Calculated properties

Q: What does r²SCAN, at 300 K with vibrations give for trigonal LiNi₂Ga₃ [P3̄m1, no. 164]?
A: The equilibrium volume at 300 K (r2SCAN + phonons) is 12.48 Å³ per atom.